Calculations on tetragonal BeSiP2 (I-42d, tetragonal) with HSE06 with spin–orbit coupling yield a Seebeck coefficient at zero doping and T = 900 K of -110 μV/K. Calculations on C10H14N8O5 (Pmmn) with r²SCAN with spin–orbit coupling yield a valence-band spin-splitting energy of 0.00 meV, a spin-splitting parameter α of the valence band of 0.00 eV Å, a conduction band spin-splitting energy of 0.00 meV and a linear spin-splitting coefficient of the conduction band of 0.00 eV Å. With DFT (LDA), we obtain for rhombohedral YInSe3 (R3m, rhombohedral) a harmonic mean of the directional hole effective masses of 0.443 mₑ. Calculations on B2 LaAg with DFT (r2SCAN) yield a calculated E_gap of 0.00 eV. As measured, LaAg (Pm-3m) has a band gap of 0 eV (a metal, no gap). With DFT (r2SCAN), we obtain for tetragonal CaAu12 (I4/mmm, tetragonal) a real relative permittivity (n² − k²) at 633 nm of -11 and an ε″(633 nm) of 8.7. With DFT (r2SCAN), we obtain for rhombohedral NaInSe2 (R-3m, rhombohedral) a formation energy per atom of -1.01 eV atom⁻¹. With DFT (r2SCAN), we obtain for monoclinic Zr4Co2In4Sn (P2/m, monoclinic) a C44 of 71.7 GPa, a C55 of 56.1 GPa, a C66 of 73.5 GPa, a C15 of -7.5 GPa, a C25 of 4.9 GPa and a C35 of 6.9 GPa. Calculations on triclinic Fe10OF19 (P1, triclinic) with r²SCAN+U yield an energy above hull (E_hull) of 14 meV/atom and a crystallographic density Dx of 4.28 g cm⁻³.